## BiB2S4 [P4/nnc]
DFT (r2SCAN) results
unit cell volume: 555.2 Å³
number of atoms in the cell: 28
volume per atom: 19.83 Å³

## silver sulfide (Ag2S) [Cmcm]
HSEsol results
unit cell volume: 245.8 Å³
number of atoms in the cell: 12

## YScN2 [R-3m]
r²SCANh results
unit cell volume (hexagonal axes, Z = 3): 155.4 Å³

## C2H8CdI2N4Te2 [P21/c]
HSE06+D3 results
unit cell volume: 1402 Å³
number of atoms in the cell: 76

## Nb3TaMo4 [P4/mmm]
DFT-PBEsol results
unit cell volume (8 atoms): 130.5 Å³
volume per atom: 16.31 Å³

## chalcopyrite zinc tin antimonide
PET-OMat-S (machine-learned potential) results
unit cell volume (Z = 4): 525.1 Å³
volume per atom: 32.82 Å³

## Ba2V2Te2O11 [P21/m]
vdW-DF3-opt2 results
unit cell volume (Z = 2): 545.0 Å³

## D022 tantalum trialuminide
DFT-PBEsol results
unit cell volume: 124.7 Å³
number of atoms in the cell: 8
volume per atom: 15.58 Å³

## Ba4Cu2Au [C2/m]
PET-OMat-S (machine-learned potential) results
unit cell volume (14 atoms): 555.4 Å³

## Mg3HgO4 [C2/m]
DFT-PBEsol results
unit cell volume: 171.0 Å³
number of formula units Z: 2

## ScWN3 [P21/m]
DFT-PBEsol results
unit cell volume (Z = 2): 136.6 Å³

## Sr3La2As4 [Cmcm]
DFT (r2SCAN) results
unit cell volume (36 atoms): 1165 Å³
volume per atom: 32.37 Å³

## germanium diselenide (GeSe2) [I-42d]
hybrid DFT (HSE06) results
unit cell volume: 344.2 Å³
number of atoms in the cell: 12
volume per atom: 28.68 Å³

## Ge7As [P-3m1]
r²SCAN+rVV10 results
unit cell volume: 360.5 Å³
number of formula units Z: 2
volume per atom: 22.53 Å³

## strontium mononitride (SrN) [C2/m]
hybrid DFT (HSE06) results
unit cell volume (Z = 8): 347.9 Å³
volume per atom: 21.74 Å³

## CaLiScIn [F-43m]
optB86b-vdW results
unit cell volume (16 atoms): 387.4 Å³